[DFT-HSE06] Ag2BiGaSe4 (space group I-4): calculated band-gap energy = 1.7 eV
[DFT-r2SCAN] ZrTi₃ (space group Pmm2, orthorhombic): average volume per atom = 19 Å3/atom
[DFT-PBEsol] Rb₄STe (space group R-3m, rhombohedral): c44 = 7.41 GPa, VRH Poisson's ratio = 0.319, isotropic aggregate V_P = 2.700 km s⁻¹, transverse wave speed c_T in a polycrystalline solid = 1.393 km s⁻¹, Debye temperature from elastic wave velocities = 132.0 K
[DFT-r2SCAN] Ca₂MgPd₅Zn₂ (space group P4/mbm, tetragonal): Mg quadrupolar coupling magnitude = 3.46 MHz, highest nuclear quadrupole resonance frequency of magnesium = 1.04 MHz, electric field gradient V_zz at Zn = -5.04 ×10²¹ V/m², zinc electric field gradient (EFG) asymmetry parameter = 0.20, Zn quadrupolar coupling magnitude = 14.9 MHz, highest nuclear quadrupole resonance frequency of zinc = 4.42 MHz